At the r²SCAN+rVV10 level, Cs2HgGeTe4 in I-42m shows a unit cell volume of 604.6 Å³, a number of formula units Z of 2 and a volume per atom of 37.79 Å³.
According to r²SCAN+rVV10, OsOF₅ in No. 62 has a unit-cell volume (28 atoms) of 365.4 Å³.
According to PBEsol, Mo₂RhNi in No. 47 has a unit cell volume (4 atoms) of 54.19 Å³.
According to PBE, MgZnO₂ in No. 115 has a cell volume V of 50.07 Å³, a number of atoms in the cell of 4 and a volume per atom of 12.52 Å³.
According to r²SCAN, Pu2C3-type Yb₂C₃ has a cell volume (Z = 8) of 542.0 Å³.
At the PBEsol level, CuTi₂Sb₃ in No. 115 shows a conventional cell volume of 114.8 Å³, a number of atoms in the cell of 6 and a volume per atom of 19.14 Å³.
According to r²SCAN, MgCdSe2 in R3m has a volume of the conventional unit cell (hexagonal axes) of 330.5 Å³ and a number of atoms in the cell of 12.
According to HSE06, CdMgSeTe in No. 31 has a conventional cell volume (8 atoms) of 245.1 Å³.